Calculated properties

orthorhombic PbBa₃SbSe₂Br in Immm by r2SCAN+rVV10 (remark: doubtful: it includes the strain energy of another functional's geometry) => enthalpy of mixing ΔH_mix from the I4/mmm end members Ba₄SbSe₂Br and Pb₄SbSe₂Br 8.976 meV per atom